DFT results

Compound  Symmetry  Method  Result
LiCaFeF6  P312, trigonal  r²SCAN  density 3.25 g/cm³; energy above competing phases -8 meV/atom; cohesive energy 4.80 eV/atom
SrCaGd2O5  Cmcm, orthorhombic  PBE  density 6.22 g/cm³; cohesive energy 6.10 eV/atom